With MS2, we obtain for Be5Hf (P6/mmm) a cell volume V of 59.75 Å³, a number of atoms in the cell of 6 and a volume per atom of 9.959 Å³.

Calculations on Sr2RuNbO6 (I4/m) with SevenNet-l3i5 (machine-learned potential) yield a cell volume V (Z = 2) of 261.4 Å³.

Calculations on Li3Zr3PdPt2Ga3 (Imm2) with r²SCAN+D3(BJ)-ATM yield a cell volume V of 372.5 Å³, a number of formula units Z of 2 and a volume per atom of 15.52 Å³.

With r2SCAN meta-GGA, we obtain for orthorhombic NiPtS<sub>2</sub> (Pmmm, No. 47) a cell volume V (Z = 1) of 68.44 Å³.

With DFT-LDA, we obtain for orthorhombic GeSi<sub>5</sub>Sn<sub>2</sub> (Cmm2, No. 35) a cell volume V of 364.5 Å³ and a number of formula units Z of 2.

Calculations on tetragonal AuIn<sub>8</sub>Sc<sub>2</sub> (P4/mmm, No. 123) with r2SCAN meta-GGA yield a cell volume V of 254.1 Å³ and a number of atoms in the cell of 11.

Calculations on tetragonal MgPb<sub>2</sub>Se<sub>2</sub>Te (I4/mmm, No. 139) with PET-MAD-S 1.6 (machine-learned potential) yield a cell volume V of 341.6 Å³, a number of atoms in the cell of 12 and a volume per atom of 28.47 Å³.

With r2SCAN meta-GGA, we obtain for In2GaP3 (P3m1) a cell volume V (6 atoms) of 143.3 Å³.

With DFT (PBEsol), we obtain for Ag8Al2P (C2/m) a cell volume V of 375.8 Å³, a number of formula units Z of 2 and a volume per atom of 17.08 Å³.

With DFT (PBEsol), we obtain for trigonal CdHg<sub>3</sub>S<sub>3</sub>Se<sub>3</sub>Zn<sub>2</sub> (P31m, No. 157) a cell volume V of 296.4 Å³ and a number of atoms in the cell of 12.

With r2SCAN meta-GGA, we obtain for rhombohedral IrLiO<sub>6</sub>Pb<sub>2</sub> (R3, No. 146) a cell volume V (hexagonal axes) of 377.3 Å³ and a number of atoms in the cell of 30.

With rigid-ion Morse (force field), we obtain for orthorhombic O<sub>8</sub>Si<sub>2</sub>SnTi (Pmmm, No. 47) a cell volume V of 117.2 Å³ and a number of atoms in the cell of 12.

Calculations on orthorhombic BiClO<sub>2</sub>Pb (Cmcm, No. 63) with r²SCANh yield a cell volume V of 392.4 Å³ and a number of formula units Z of 4.

With optB86b-vdW, we obtain for tetragonal Bi<sub>2</sub>OSe<sub>2</sub> (P4/nmm, No. 129) a cell volume V (Z = 2) of 242.0 Å³.

With r²SCAN+rVV10, we obtain for monoclinic Nb<sub>2</sub>SiTe<sub>4</sub> (P2<sub>1</sub>/c, No. 14) a cell volume V (28 atoms) of 723.5 Å³ and a volume per atom of 25.84 Å³.

With MACE-MPA-0 (machine-learned potential), we obtain for Lu2ScAlO6 (P4/mmm) a cell volume V of 112.5 Å³ and a number of formula units Z of 1.

Calculations on tetragonal LaOs<sub>2</sub>Si<sub>2</sub> (I4/mmm, No. 139) with revTPSS yield a cell volume V (10 atoms) of 174.8 Å³ and a volume per atom of 17.48 Å³.

Calculations on Li2TaNbO6 (R-3) with WC yield a cell volume V (hexagonal axes, 30 atoms) of 319.9 Å³ and a volume per atom of 10.66 Å³.

With r²SCAN+rVV10, we obtain for hexagonal Rb<sub>2</sub>S<sub>2</sub> (P-62m, No. 189) a cell volume V (Z = 3) of 406.0 Å³.

With r2SCAN meta-GGA, we obtain for Ti3SnO (Cmcm) a cell volume V (20 atoms) of 296.2 Å³ and a volume per atom of 14.81 Å³.

With DFT (PBEsol), we obtain for monoclinic Br<sub>4</sub>Cl<sub>2</sub>Na<sub>2</sub>Nb (C2/m, No. 12) a cell volume V (18 atoms) of 497.1 Å³.

With r²SCAN+U, we obtain for monoclinic B<sub>3</sub>O<sub>6</sub>V (C2/c, No. 15) a cell volume V of 436.4 Å³ and a number of formula units Z of 4.

Calculations on Y3LaO6 (R-3) with r2SCAN meta-GGA yield a cell volume V (hexagonal axes, 60 atoms) of 949.9 Å³.

Calculations on tetragonal BeMgSe<sub>2</sub> (I-42d, No. 122) with r2SCAN meta-GGA yield a cell volume V of 341.3 Å³ and a number of atoms in the cell of 16.